DFT results

r2SCAN+rVV10 gives Ga3Sc10Te3 in P-62m a volume of the unit cell (16 atoms) of 343.0 Å³.

r2SCAN+D4 gives SCl5PO in P-1 a volume of the unit cell (Z = 2) of 410.1 Å³.